Compound & Space group & System & Functional & Shear modulus [GPa] & Young's modulus [GPa] \\
\hline
D022 VNi$_{3}$ & - & - & GGA-PBE & 102 & 264 \\
GdPtPb & P-62m & - & r²SCAN & 45 & 117 \\
GdScBi & I4/mmm & - & r²SCAN & 25 & 66 \\
SrPd & Cmcm & - & r²SCAN & 21 & 54 \\
Y$_{3}$Mg$_{2}$CoSi$_{3}$ & Amm2 & - & r²SCAN & 53 & 127 \\
molybdenum diarsenide (MoAs$_{2}$) & C2/m & - & r²SCAN & 95.3 & 236 \\
FeNiGe & Pnma & - & r²SCAN & 61.5 & 163 \\
Ca2Au2ZnAs & Pmc21 & no spin & r²SCAN & 31.8 & 82.5 \\
Ta$_{2}$CAs & P6$_{3}$/mmc & - & r²SCAN & 109 & 281 \\
CaU4O13 & P-1 & - & r²SCAN & 39 & 97 \\
Li2MoAl & P4/nmm & - & r²SCAN & 24 & 56 \\
YNiSi$_{3}$ & Cmcm & - & r²SCAN & 94 & 226 \\
elpasolite Cs$_{2}$LiLuCl$_{6}$ & - & - & r²SCAN+rVV10 & 15 & 39 \\
Ti$_{2}$WN$_{3}$ & P$\bar{6}$2m & - & r²SCAN & 206 & 508 \\
NaLi$_{2}$ScBi$_{2}$ & P$\bar{3}$m1 & - & r²SCAN & 30 & 71 \\